Calculated properties

SrNbIr2Al (I-4m2, #119) | GGA-PBEsol | average volume per atom 19.7 Å³ per atom
Mg10In6Ga (P-31m, #162) | r²SCAN | interband ε_2 at 0.5 eV 178 | interband ε_2 at 0.75 eV 81 | interband ε_2 at 1 eV 54 | interband ε_2 at 1.25 eV 40 | interband ε_2 at 1.5 eV 32 | interband ε_2 at 2 eV 17
C14H9F3N4O (P-1, #2) | r2SCAN+rVV10 | theoretical band-gap energy 2.59 eV
PbLa2I2 (P-3m1, #164) | r2SCAN+rVV10 shifted to the HSE06 gap | long-wavelength refractive index 3.50 | high-frequency dielectric constant 12.3 | refractive index at a wavelength of 589 nm 2.49 | double refraction at long wavelengths 0.782 | birefringence at a wavelength of 589 nm 1.154 | photon energy hν at the 1 per micron onset of direct absorption 0.70 eV
CaMgZnF6 (P-31c, #163) | HSE | theoretical minimum direct band gap 8.11 eV | theoretical E_g (with SOC) 8.08 eV
KNa2IrCl6 (R3, #146) | r2SCAN+rVV10 shifted to the HSE06 gap | photon energy hν at the 1 per micron onset of direct absorption 3.85 eV | theoretical optical absorption onset relative to E_g 0.04 eV | photon energy hν at the 10 per micron onset of direct absorption 4.01 eV | optical absorption coefficient for vertical transitions at a wavelength of 589 nm 0.00 per μm | ideal PCE at 0.5 μm absorber thickness (direct transitions only) 0.2 %
TiV2W (Fm-3m) | r²SCAN | plasma frequency 5.63 eV | Fermi velocity v_F (rms) 4.49 ×10⁵ m/s | figure of merit ρ_0λ 7.86 ×10⁻¹⁶ Ω m² | degree of transport spin polarisation 14 %
CsRbCdF4 (I4mm, #107) | r²SCAN | theoretical band-gap energy 4.76 eV
CuInSiS4 (I-4, #82) | r²SCAN | elastic constant C16 -1.5 GPa
VRu3 (P6_3/mmc, #194), (10-10) surface plane, 9.3 Å thick film | GGA-PBEsol | surface energy 2.72 J m-2
YRhP (P213) | r²SCAN | α_s (opaque sample) 49 % | daylight transmittance of a 10 nm film 24 % | mean interband ε″ (800–2500 nm) 28
TiPd2Cd (P4/mmm), on the lattice of TiPd2In | TM | electronic density of states near the Fermi level (within about 0.2 eV) 0.942 states/eV per atom | average Fermi velocity 2.886 10⁵ m/s